DFT results

monoclinic Br2Cl7Fe2Rb3 (C2/m, no. 12) / r2SCAN+U+rVV10 / maximum local magnetic moment: 3.94 μ_B / magnetisation μ0M: 0.00 T / energetic preference for ferromagnetism over the lowest-lying alternative ordering: -96 meV per magnetic atom
AcPdBi (P63mc) / r²SCAN / total magnetic moment per atom: 0.00 μ_B/atom
tetragonal O2PrSmTe (P4/nmm, no. 129), temperature: 300, mass of: Te, mass: 209.0 / Boltzmann equation in r2SCAN, with Te's mass set to 209 / Tr(κph)/3 at T = 300 K from the phonon Boltzmann equation at the r2SCAN level, with one atomic species assigned a different mass: 5.30 W/m-K / maximum directional κL at 300 K from the r2SCAN phonon Boltzmann transport equation with one element's mass modified: 6.91 W/m-K / smallest principal component of the lattice thermal conductivity tensor at 300 K from the Boltzmann transport equation with r²SCAN and a modified mass for one element: 2.09 W/m-K / ratio of κph along the most conductive direction to that along the least conductive at 300 K with one element assigned a different mass (Boltzmann transport, r²SCAN meta-GGA): 3.31 / isotopically pure average lattice thermal conductivity at 300 K (r2SCAN, BTE, one element's mass changed): 5.40 W/m-K / mean relative phonon linewidth at 300 K (BTE, r2SCAN, one element's mass changed): 1.5 %
tetragonal InTh (I4_1/amd, no. 141) / r²SCAN / total magnetic moment per atom: 0.15 μ_B/atom
Co5Be2B (I4/mmm) / r²SCAN / density: 7.54 g/cm^3 / cohesion energy: 4.69 eV/atom / Fermi-level density of states: 0.30 per eV per atom
orthorhombic AlLi2Mn2P3 (Imm2, no. 44) / r2SCAN+rVV10 / theoretical min. direct gap: 0.60 eV
HfTi2C3 (P-3m1) / AM05 / average DOS within approximately ±0.2 eV of the Fermi level: 0.149 states/eV per atom
BaAg4Te3 (P4/mmm) / HSEsol / theoretical min. direct gap: 0.98 eV / density: 7.40 g/cm^3 / energy above the convex hull of competing phases: 38 meV atom⁻¹
Cs2NaI (R-3m) / HSE06 / average volume per atom: 71.1 A^3/atom
tetragonal NbPd2Zn (P4/mmm, no. 123) / r²SCAN / density: 10.27 g/cm^3 / energy above the convex hull of competing phases: 5 meV atom⁻¹ / cohesion energy: 4.49 eV/atom / Fermi-level density of states: 0.47 per eV per atom
Cs2NiSb2 (Cmmm) / r2SCAN+rVV10 / maximum local magnetic moment: 0.46 μ_B / magnetisation μ0M: 0.00 T / absolute DOS spin polarization at EF: 0.0 % / energetic preference for ferromagnetism over the lowest-lying alternative ordering: -7 meV per magnetic atom
400-nm-thick C-containing Ga19In17N36 with a background doping of 1 × 10¹⁷ cm⁻³ / VASP (HSE06 on PBE+U geometries) / defect level (VBM = 0): 0.9045 eV / log10 SRH carrier lifetime: -8.78 s / open-circuit voltage Voc: 1.23 V / η: 9.71 %
tetragonal Al2CuSiSr (I4mm, no. 107) / PBE / density: 4.02 g/cm^3 / energy above the convex hull of competing phases: -49 meV atom⁻¹ / cohesion energy: 3.69 eV/atom / Fermi-level density of states: 0.24 per eV per atom
AcBi3Fe4O12 (Pm) / r2SCAN+U / average volume per atom: 12.2 A^3/atom
trigonal ordered HfS1.75Se0.25 (P3m1, no. 156), -1.5% biaxial strain in the (0001) plane / PBE+D3(BJ) / lowest ω_opt(Γ) (< 0 if imaginary): 59.53 1/cm
trigonal CaMg2Sb2 (P-3m1, no. 164), at 3 GPa / HSE06@PBE / theoretical smallest valence-to-conduction band gap at the same k-point: 2.032 eV
tetragonal CaCu2La2O6 (I4/mmm, no. 139), gap: HSE06, wavelength: 589, thickness: 500 / r2SCAN with independent particles and HSE06's gap, where absorption reaches 1 per μm (remark: by direct transitions alone, 0.53 eV above the indirect gap) / optical absorption edge taken at α = 1 μm⁻¹: 3.46 eV
BN, slab cut parallel to the (110) plane, about 8 Å thick, with In for the outermost B / PBEsol / mean nearest-neighbour (NN) spacing: 1.657 Å / distance between the outermost atomic planes: 7.964 Å / dNN between a substituted site and the rest of the film: 2.210 Å
Cr2O3 (R-3c), transition: Néel / r2SCAN+U+rVV10 fit to orders, Monte Carlo / Néel temperature from energy mapping: 211 K [experiment: Néel temperature 307 K (approximate)]
tetragonal CuGe2NdRh (I-4m2, no. 119) / r²SCAN / average volume per atom: 17.9 A^3/atom
SnPtS2Se2 (Pm), sheet, 3 layers / PBE+D3(BJ) / cleavage energy: 0.49 J/m²
orthorhombic BrIn (Cmcm, no. 63) / r2SCAN+rVV10, with polar phonons by Feynman's polaron / effective mass of the large electron polaron: 0.313 m_e / effective mass of the large hole polaron: 0.382 m_e
CNb2P MAX phase / PBE / average DOS within approximately ±0.2 eV of the Fermi level: 0.322 states/eV per atom
tetragonal BF4Li (I-42m, no. 121) / r2SCAN+rVV10 / total magnetic moment per atom: 0.00 μ_B/atom